DFT-PBEsol run on Ba2SeS2 [C2/m] finished: conventional cell volume = 298.7 Å³, number of formula units Z = 2
PBE+D3(BJ) run on orthorhombic CuBiSrO3 [Cmcm] finished: conventional cell volume = 363.6 Å³, number of atoms in the cell = 24
r2SCAN+rVV10 run on IrTe [P63/mmc] finished: conventional cell volume (Z = 2) = 80.20 Å³
PET-OMAD-S+D3(BJ) (machine-learned potential) run on monoclinic ZrSSe [P2_1/m] finished: conventional cell volume (Z = 2) = 129.8 Å³
DFT-r2SCAN run on hexagonal Al7Co5Sc6 [P6_3/mcm] finished: conventional cell volume (36 atoms) = 560.2 Å³
DFT-r2SCAN run on tetragonal Al2RuNi [P4/mmm] finished: conventional cell volume = 50.00 Å³, number of formula units Z = 1
DFT-r2SCAN run on MgHg2Te3 [I-4m2] finished: conventional cell volume (Z = 2) = 419.1 Å³
SCAN+rVV10 run on Hf3PbO8 [Immm] finished: conventional cell volume (Z = 2) = 303.7 Å³
DFT-PBEsol run on Nb2Si3C5 [P3m1] finished: conventional cell volume (10 atoms) = 118.0 Å³
DFT-r2SCAN run on La2Cd3Pb3 [Pmmm] finished: conventional cell volume = 223.7 Å³, number of atoms in the cell = 8, volume per atom = 27.96 Å³
rVV10 run on monoclinic InHf2N2 [P2/m] finished: conventional cell volume (10 atoms) = 169.8 Å³
DFT (LDA) run on monoclinic Ga2In3N2As3 [Cm] finished: conventional cell volume (Z = 2) = 394.8 Å³
DFT-r2SCAN run on orthorhombic IrYGe [Pnma] finished: conventional cell volume = 226.1 Å³, number of atoms in the cell = 12
r2SCAN+U run on Cu2Ni2O5 [P-3m1] finished: conventional cell volume = 87.03 Å³, number of formula units Z = 1
BEEF-vdW run on CrB-type PtZr finished: conventional cell volume = 156.3 Å³, number of atoms in the cell = 8
MS0 run on rhombohedral GaAgTe2 [R3m] finished: conventional cell volume (hexagonal axes) = 366.4 Å³, number of formula units Z = 3
rev-vdW-DF2 run on tetragonal TlF [P4/nmm] finished: conventional cell volume (Z = 2) = 92.76 Å³, volume per atom = 23.19 Å³
DFT-r2SCAN run on tetragonal MgAg2O2 [P4_12_12] finished: conventional cell volume = 285.2 Å³, number of atoms in the cell = 20
DFT-r2SCAN run on Zn(HSO4)2 [P21/c] finished: conventional cell volume = 290.2 Å³, number of formula units Z = 2
PET-OMat-S (machine-learned potential) run on rhombohedral Cu3CaSiGe3O12 [R-3] finished: conventional cell volume (hexagonal axes, 60 atoms) = 570.6 Å³
DFT-r2SCAN run on Ca3ZnO4 [Cmmm] finished: conventional cell volume = 203.4 Å³, number of atoms in the cell = 16
DFT-r2SCAN run on tetragonal CoZr2 [I4/mcm] finished: conventional cell volume = 220.7 Å³, number of formula units Z = 4, volume per atom = 18.39 Å³
r2SCAN+U run on triclinic V3NiO8 [P1] finished: conventional cell volume = 136.9 Å³, number of formula units Z = 1
DFT-r2SCAN run on CaHf8O17 [R3] finished: conventional cell volume (hexagonal axes) = 892.3 Å³, number of atoms in the cell = 78
r2SCAN+U run on monoclinic W2CrNaO8 [P2/c] finished: conventional cell volume (24 atoms) = 278.4 Å³, volume per atom = 11.60 Å³
DFT-PBEsol run on rhombohedral PdSr2Se [R-3m] finished: conventional cell volume (hexagonal axes, 12 atoms) = 350.9 Å³
r2SCAN+U run on rhombohedral NpBi6O12 [R-3] finished: conventional cell volume (hexagonal axes) = 928.0 Å³, number of atoms in the cell = 57
MACE-MPA-0 (machine-learned potential) run on tetragonal GaLaLi2O4 [I-42m] finished: conventional cell volume = 190.5 Å³, number of atoms in the cell = 16
r2SCAN+D3(BJ) run on triclinic C14H8Fe2N6O4S4 [P-1] finished: conventional cell volume = 478.0 Å³, number of formula units Z = 1, volume per atom = 12.58 Å³
DFT (LDA) run on orthorhombic InLiBr4 [Cmmm] finished: conventional cell volume = 311.3 Å³, number of formula units Z = 2, volume per atom = 25.95 Å³
DFT-HSE06 run on Ruddlesden-Popper SnSr2O4 [I4/mmm] finished: conventional cell volume = 207.9 Å³, number of atoms in the cell = 14
r2SCAN+U run on YCu3Ni4O12 [Im-3] finished: conventional cell volume = 371.2 Å³, number of formula units Z = 2, volume per atom = 9.280 Å³